Compound & Symmetry & System & Functional & Workfunction [eV] \\
\hline
RbK2OsO4 & I-4m2 & (100) surface, 15.8 Å film & rMS-RPBEl & 3.03 \\